Computed values

At the r²SCAN+U level, Mn4B2S6O25 (P-3) shows a ⟨V_Bader⟩(Mn) of 10.3 Å3, a ⟨V_Bader⟩(B) of 1.1 Å3, a ⟨V_Bader⟩(S) of 3.4 Å3 and a ⟨V_Bader⟩(O) of 15.2 Å3.
At the DFT-r2SCAN level, Zn3La5 (No. 140) shows a ⟨V_Bader⟩(La) of 28.2 Å3 and a ⟨V_Bader⟩(Zn) of 29.3 Å3.